First-principles data

r2SCAN+rVV10 predicts that KNaZrS3 [C2/c] has an average electron effective mass of 1.30 m_e. r2SCAN meta-GGA gives ordered Pb2SnMgTe1.5S2.5 [P1] a formation energy per atom of -0.7 eV/atom. r2SCAN meta-GGA predicts that ordered Hf0.875Ti0.125O2 [P1] (calculated at 600 K) has a cubic anharmonic force as a percentage of the harmonic force at classical thermal displacements of 17, a percentage contribution of four-phonon processes to the scattering of heat-carrying phonons of 14 and a percent of lattice heat conduction due to interband phonon tunneling of 36. r2SCAN and r2SCAN+rVV10 predicts that Ba2Sr2P2O [I4/mmm] has an ε(0) of 30. evGW0@r2SCAN predicts that Ca4LaB3O10 [Cm] has a calculated band gap of 6.9 eV. SevenNet-l3i5 (machine-learned potential) predicts that Fe6CoPt2Ni [P4mm] has a Voigt–Reuss–Hill shear modulus of 48.31 GPa, an isotropic Young's modulus in the Voigt–Reuss–Hill (VRH) scheme of 132.5 GPa, a single-crystal elastic constant C11 of 205.7 GPa, a single-crystal elastic constant C12 of 135.7 GPa, a single-crystal elastic constant C13 of 166.6 GPa and a single-crystal elastic constant C33 of 216.7 GPa. r2SCAN meta-GGA predicts that Hf2TiN [R-3m] has a formation energy per atom of -1.0 eV/atom. PET-OMat-S (machine-learned potential) predicts that HfZr5RuS [P1] has a v_t (polycrystal) of 2.394 km/s and a Debye temperature from elastic constants of 289.1 K.